Si2S3 (space group Pnma) / full matrix elements in PBEsol, on HSE06's bands / hole mobility calculated with full matrix elements: 59 cm²/Vs
Al₂CS (space group P3̄m1, trigonal), carriers: holes / full matrix elements in PBEsol, on HSE06's bands / hole mobility calculated with full matrix elements: 12 cm²/Vs
CdGaAsS (space group R3m) / full matrix elements in PBEsol, on HSE06's bands / hole mobility calculated with full matrix elements: 320 cm²/Vs
2H-MoS₂ / full matrix elements in PBEsol, on HSE06's bands / hole mobility calculated with full matrix elements: 420 cm²/Vs